DFT results

Formula & Symmetry & System & Functional & Remark & Result \\
\hline
zinc nitride ZnN$_{6}$ & C2 & - & r2SCAN+D4 & - & calculated energy gap 3.87 eV \\
amorphous Zr49Y31Hf20 oxynitride with 11% N & - & - & r2SCAN with HSE06's shift & a learned potential made the glass & calculated Tauc-plot optical bandgap 3.820 eV; n at 633 nm 2.193 \\
rubidium lithium strontium iodide RbLiSr$_{2}$I$_{6}$ & R3 & - & r2SCAN+rVV10 & - & E above hull 68 meV per atom; cohesive energy 3.24 eV atom⁻¹; D$_{calc}$ 3.91 g/cm³; spin-orbit-corrected formation energy per atom -1.719 eV atom⁻¹ \\
Sr2NiTeO6 & I4/m & - & r2SCAN+U & - & net magnetization 0.00 Bohr magnetons per atom \\
CsCrP$_{2}$Se$_{3}$S$_{4}$ & C2 & - & r2SCAN+rVV10 & - & m*$_{h}$ (∥ [101]) 0.74 m_e; m$_{h}$* at 15° from [10$\bar{1}$] 9.5 m_e \\
barium gold silicide BaAuSi$_{3}$ & I4mm & - & mBEEF & - & N(E) within ~0.2 eV of E$_{F}$ 0.222 states/eV per atom \\
C$_{32}$H$_{22}$F$_{10}$N$_{2}$O$_{6}$ & P$\bar{1}$ & V$_{H}$ center, 2i site at (0.26, 0.74, 0.36), in equilibrium with the host's decomposition products & r2SCAN+rVV10 with HSE06 band edges & further charges may be stable & formation energy at the VBM for charge state +1 0.62 eV; formation energy at the VBM for charge state 0 1.01 eV \\
cesium lead manganese chloride CsPbMnCl$_{6}$ & P1 & - & r2SCAN+U+rVV10 shifted to the HSE06 gap & - & calculated energy difference ΔE (absorption onset minus band gap) 0.09 eV; direct optical absorption onset E$_{onset}$ at 10 μm⁻¹ 4.58 eV; 589 nm absorption coefficient due to k-conserving transitions 5.3 per μm; limiting efficiency of a 0.5-micrometre-thick solar cell based on the direct absorption spectrum 20.1 % \\
La$_{4}$N$_{2}$S$_{3}$ & Pnnm & mobile electrons & r2SCAN with spin–orbit coupling & - & Seebeck coefficient α for a doping density of 1e+18/cm³ at 900 K -655 uV/K; Seebeck coefficient α for a doping density of 1e+19/cm³ at 900 K -458 uV/K; Seebeck coefficient α for a doping density of 1e+20/cm³ at 900 K -263 uV/K; Seebeck coefficient α for a doping density of 1e+21/cm³ at 900 K -86 uV/K \\
gamma-Ca$_{2}$GeO$_{4}$ & - & - & r²SCAN & - & largest principal value of the r2SCAN BTE lattice thermal conductivity tensor at 300 K 8.07 W m-1 K-1 \\
cesium lithium bismuth antimonide Cs$_{4}$Li$_{2}$BiSb & P$\bar{6}$m2 & - & HSE & - & calculated smallest valence-to-conduction band separation at the same k-point 1.01 eV; calculated band gap including spin-orbit coupling 0.55 eV; calculated direct band gap with SOC 0.55 eV \\
α-Ti$_{3}$AlC$_{2}$(0001)/cuprite Cu$_{2}$O(111) junction & - & - & r2SCAN+rVV10 & - & shortest interfacial contact distance 2.00 Å; potential step due to the interface dipole 0.24 eV \\
lead copper iron telluride PbCu$_{2}$FeTe$_{4}$ & I$\bar{4}$2m & - & r²SCAN & - & formation enthalpy -0.12 eV atom⁻¹ \\
Ca2YPd3 & Cmmm & - & r²SCAN & - & L* (CIELAB colour) 83; CIE 1976 a* coordinate 1; yellowness (b*) 19; CIE 1976 a,b chroma 19 \\
Zn2Co3O8 & P-1 & - & r2SCAN+U & - & E above hull 148 meV per atom; D$_{calc}$ 5.68 g/cm³ \\
BaScS2F & P4/mmm & - & r²SCAN & - & constant-volume specific heat capacity at 298 K 0.429 kJ/(kg K) \\
Al$_{3}$PO$_{7}$ & R3m & - & LDA & - & CBM effective mass 0.44 m_e \\
NASICON-type LiTi$_{2}$(PO$_{4}$)$_{3}$ & - & - & r²SCAN & without LO-TO splitting & highest phonon wavenumber at q = 0 (without LO–TO splitting) 1216 1/cm \\
Rb$_{3}$PO$_{4}$ & Pnma & - & HSE & - & ε$_{∞}$ 2.37; refractive index n 1.54; birefringence Δn 0.005; reflectance in the transparent region below the gap 0.045; α$_{el}$ 11.4 Å³ per formula unit \\
PdTeSe$_{2}$ & P2/c & - & r²SCAN & - & plasma energy ħω_p 4.49 eV; rms electron group velocity at E$_{F}$ 6.06 ×10⁵ m/s; ρλ 16.3 ×10⁻¹⁶ Ω m²; minimum unscreened plasma frequency 3.47 eV; largest principal value of ω$_{p}$ 5.56 eV; resistivity–mean free path product along the best axis 11.8 ×10⁻¹⁶ Ω m² \\
NbV$_{5}$Ga$_{6}$ intermetallic & P2/m & - & r²SCAN & - & N(E$_{F}$) 0.51 per eV per atom \\
barium gallium antimonide Ba$_{3}$Ga$_{2}$Sb$_{4}$ & C2/m & - & HSE06 with spin–orbit coupling & - & smallest principal value of intrinsic σ/τ at 300 K 13 ×10¹⁸ per Ω m s; smallest principal value of intrinsic σ/τ at 600 K 14 ×10¹⁸ per Ω m s; smallest principal value of intrinsic σ/τ at 900 K 14 ×10¹⁸ per Ω m s \\
ZnAu2F8 & P21/c & interstitial H & r2SCAN with HSE06 band edges & - & no. of unpaired electrons for defect charge +1 0.00; no. of unpaired electrons for defect charge 0 1 \\
oP$_{10}$-CrB$_{4}$(101)/orthorhombic BaCO$_{3}$(101) junction & - & - & r2SCAN+rVV10 & - & shortest interfacial contact distance 1.53 Å; potential step due to the interface dipole 2.39 eV \\